compound  theory  remark  result
P63mc AlN (10-10) deposited on R-3c AlF3 (01-12)  r2SCAN+rVV10  -  work of separation per unit area 1.31 J/m2; closest atomic contact across the interface 1.74 angstrom; interface dipole (ID) -2.42 eV
P-6m2 GaSe (0001) deposited on P21/c LaVO4 (010), coincidence cell 2  r2SCAN+rVV10  -  work of separation per unit area 0.277 J/m2; closest atomic contact across the interface 3.01 angstrom; interface dipole (ID) -0.168 eV
P63/mmc Pt2B (0001) deposited on Im-3m Mo (111)  r2SCAN+rVV10  -  work of separation per unit area 4.09 J/m2; closest atomic contact across the interface 2.56 angstrom; ΔΦ (Pt2B relative to Mo) 1.45 eV
I41/a SrAu2O4 (110) deposited on I-42d CuInS2 (110)  r2SCAN+rVV10  -  work of separation per unit area 1.69 J/m2; closest atomic contact across the interface 1.87 angstrom; interface dipole (ID) -0.107 eV
In (101)–Mo2C (110) interface  r2SCAN+rVV10  -  interface separation energy 2.73 J/m2; work of adhesion (limited to the metal's work of cohesion) 1.03 J/m2; contact angle 0 degrees; interfacial spacing d 1.78 angstrom
Pm-3n Nb3Ge (100) deposited on Fm-3m TaN (100)  r2SCAN+rVV10  -  work of separation per unit area 3.05 J/m2; closest atomic contact across the interface 2.10 angstrom; ΔΦ (Nb3Ge relative to TaN) 0.434 eV
Pm-3m ScPt3 (100) deposited on Fm-3m Cu (111), coincidence cell 2  r2SCAN+rVV10  -  work of separation per unit area 3.61 J/m2; closest atomic contact across the interface 2.42 angstrom; ΔΦ (ScPt3 relative to Cu) 0.360 eV
Fm-3m Au (110) deposited on Pbam Pb3O4 (100)  r2SCAN+rVV10  this method failed a lab check: work of separation  work of separation per unit area 0.841 J/m2
Ibam SiS2 (100) deposited on R-3m YOF (0001)  r2SCAN+rVV10  -  work of separation per unit area 0.12 J/m2; closest atomic contact across the interface 2.98 angstrom; interface dipole (ID) -0.10 eV
P63/mmc SrCuAs (10-12) deposited on Pnma BeAl2O4 (100)  r2SCAN+rVV10  -  work of separation per unit area 2.20 J/m2; closest atomic contact across the interface 2.35 angstrom; interface dipole (ID) 0.14 eV
P63/m Si3N4(10-10) on R3c BiFeO3(11-20)  r2SCAN+rVV10  -  work of separation per unit area 3.30 J/m2; closest atomic contact across the interface 1.64 angstrom; interface dipole (ID) 0.255 eV
Im-3m Na (110) deposited on Immm Nb3B4 (101), coincidence cell 3  r2SCAN+rVV10  -  work of separation per unit area 1.51 J/m2; closest atomic contact across the interface 2.70 angstrom; ΔΦ (Na relative to Nb3B4) -1.71 eV
Fm-3m RbH (110) deposited on Pnma CaTiO3 (100)  r2SCAN+rVV10  -  work of separation per unit area 0.944 J/m2; closest atomic contact across the interface 1.93 angstrom; interface dipole (ID) -2.70 eV
Fm-3m NdTe (100) deposited on P-3m1 TiSe2 (0001)  r2SCAN+rVV10  -  work of separation per unit area 1.38 J/m2; closest atomic contact across the interface 2.83 angstrom; ΔΦ (NdTe relative to TiSe2) -2.34 eV
Fm-3m TaN(100) on Pm-3m TiIr3(100)  r2SCAN+rVV10  -  work of separation per unit area 4.35 J/m2; closest atomic contact across the interface 2.43 angstrom; ΔΦ (TaN relative to TiIr3) -1.93 eV
Pbcn V2C (010) deposited on I-42d CuInS2 (101)  r2SCAN+rVV10  this method failed a lab check: work of separation  work of separation per unit area 2.75 J/m2